Simulation summary

At the r²SCAN shifted to the HSE06 gap level, LiO12P3Ti2 in R-3c, no. 167 shows a refractive index for 589 nm light polarised normal to the c axis of 1.87 and a refractive index for 589 nm light polarised parallel to the c-axis of 1.86. According to r²SCAN shifted to the HSE06 gap, F6LiNaRu in C2/c, no. 15 has a 589 nm refractive index for polarization 15° off the c-axis of 1.55, a refractive index for 589 nm light polarised at an angle of 16° to the a-axis of 1.60 and a 589 nm refractive index along an indicatrix axis inclined at 5° to b of 1.60. At the r²SCAN shifted to the HSE06 gap level, Bi2Hf3Pt4Sb2 in I-42m, no. 121 shows a refractive index for 589 nm light polarised normal to the c axis of 4.91 and a refractive index for 589 nm light polarised parallel to the c-axis of 5.20. At the r²SCAN shifted to the HSE06 gap level, CoINaO6 in P312, no. 149 shows a refractive index for 589 nm light polarised normal to the c axis of 2.24 and a refractive index for 589 nm light polarised parallel to the c-axis of 1.93. At the r²SCAN+rVV10 shifted to the HSE06 gap level, Bi2KLi2Rb3 in P3m1, no. 156 shows a refractive index for 589 nm light polarised normal to the c axis of 3.04 and a refractive index for 589 nm light polarised parallel to the c-axis of 3.40. According to r²SCAN+rVV10 shifted to the HSE06 gap, In2MnSSe3 in P1, no. 1 has a 589 nm refractive index along an indicatrix axis inclined at 63° to b of 2.72, a 589 nm refractive index along an indicatrix axis inclined at 29° to b of 2.80 and a 589 nm refractive index for polarization 32° off the c-axis of 2.85. According to r²SCAN shifted to the HSE06 gap, GaNaO5Te in C2/c, no. 15 has a 589 nm refractive index for polarization 57° off the c-axis of 1.82, a refractive index for 589 nm light polarised at an angle of 32° to the a-axis of 1.82 and a n (E ∥ b, λ = 589 nm) of 1.83. At the r²SCAN+rVV10 shifted to the HSE06 gap level, Bi2Cl8Te7 in P-1, no. 2 shows a 589 nm refractive index for polarization 13° off the c-axis of 2.75, a refractive index for 589 nm light polarised at an angle of 19° to the a-axis of 3.75 and a 589 nm refractive index along an indicatrix axis inclined at 31° to b of 4.33. According to r²SCAN+U shifted to the HSE06 gap, CeMoO6Pa in P-31c, no. 163 has a refractive index for 589 nm light polarised normal to the c axis of 1.50 and a refractive index for 589 nm light polarised parallel to the c-axis of 1.12. At the r²SCAN+rVV10 shifted to the HSE06 gap level, Ag2Cs2HfTe4 in C222, no. 21 shows a refractive index along the a axis at 589 nm of 2.72, a n (E ∥ b, λ = 589 nm) of 2.69 and a refractive index for 589 nm light polarised parallel to the c-axis of 2.70. At the r²SCAN+U shifted to the HSE06 gap level, FeO6Sr2W in P-1, no. 2 shows a 589 nm refractive index for polarization 42° off the c-axis of 2.43, a refractive index for 589 nm light polarised at an angle of 19° to the a-axis of 2.46 and a 589 nm refractive index for polarization 49° off the c-axis of 2.64. According to r²SCAN shifted to the HSE06 gap, K3ErV2O8 in P-3m1 has a refractive index for 589 nm light polarised normal to the c axis of 1.84 and a refractive index for 589 nm light polarised parallel to the c-axis of 1.92. At the r²SCAN shifted to the HSE06 gap level, Bi3FO4 in C2, no. 5 shows a n (E ∥ b, λ = 589 nm) of 2.22, a refractive index for 589 nm light polarised at an angle of 18° to the a-axis of 2.25 and a 589 nm refractive index for polarization 28° off the c-axis of 2.30. At the r²SCAN shifted to the HSE06 gap level, BaCa2Zr2O7 in Imm2 shows a refractive index along the a axis at 589 nm of 2.01, a n (E ∥ b, λ = 589 nm) of 1.97 and a refractive index for 589 nm light polarised parallel to the c-axis of 2.00. At the r²SCAN shifted to the HSE06 gap level, Li2Cu3SbO8 in R-3 shows a refractive index for 589 nm light polarised normal to the c axis of 2.75 and a refractive index for 589 nm light polarised parallel to the c-axis of 3.00. According to r²SCAN+rVV10 shifted to the HSE06 gap, C12H28N4O2P2 in P-1, no. 2 has a refractive index for 589 nm light polarised at an angle of 13° to the a-axis of 1.60, a 589 nm refractive index for polarization 45° off the c-axis of 1.62 and a 589 nm refractive index along an indicatrix axis inclined at 37° to b of 1.76. According to r²SCAN shifted to the HSE06 gap, CaO4Sr in C2, no. 5 has a n(589 nm) for E ⊥ bc of 1.66, a n (E ∥ b, λ = 589 nm) of 1.72 and a refractive index for 589 nm light polarised parallel to the c-axis of 1.86. At the r²SCAN+rVV10 shifted to the HSE06 gap level, BiPbS3Tl in P21/m, no. 11 shows a 589 nm refractive index for polarization 6° off the c-axis of 4.21, a n (E ∥ b, λ = 589 nm) of 4.33 and a refractive index (589 nm, nearly ⊥ bc plane) of 4.54. At the r²SCAN shifted to the HSE06 gap level, Na3CuH4 in Pmn21 shows a refractive index along the a axis at 589 nm of 1.97, a n (E ∥ b, λ = 589 nm) of 2.01 and a refractive index for 589 nm light polarised parallel to the c-axis of 1.98. According to r²SCAN shifted to the HSE06 gap, BaC2 in C2/c, no. 15 has a refractive index for 589 nm light polarised at an angle of 5° to the a-axis of 1.82, a n (λ = 589 nm, E nearly ⊥ ab) of 1.92 and a n (E ∥ b, λ = 589 nm) of 1.96. At the r²SCAN+rVV10 shifted to the HSE06 gap level, Br2Ca3Cl6Mg in C2/m, no. 12 shows a 589 nm refractive index for polarization 30° off the c-axis of 1.72, a n (E ∥ b, λ = 589 nm) of 1.74 and a refractive index for 589 nm light polarised at an angle of 27° to the a-axis of 1.75. At the r²SCAN+U shifted to the HSE06 gap level, Mn4O15Sr7 in P21/c, no. 14 shows a n (E ∥ b, λ = 589 nm) of 2.16, a refractive index for 589 nm light polarised at an angle of 35° to the a-axis of 2.17 and a 589 nm refractive index for polarization 33° off the c-axis of 2.23. According to r²SCAN shifted to the HSE06 gap, BiCa2HfO6 in R3, no. 146 has a refractive index for 589 nm light polarised normal to the c axis of 2.03 and a refractive index for 589 nm light polarised parallel to the c-axis of 1.91. According to r²SCAN shifted to the HSE06 gap, Li2TlCuCl4 in Cmcm has a refractive index along the a axis at 589 nm of 2.01, a n (E ∥ b, λ = 589 nm) of 2.03 and a refractive index for 589 nm light polarised parallel to the c-axis of 1.91.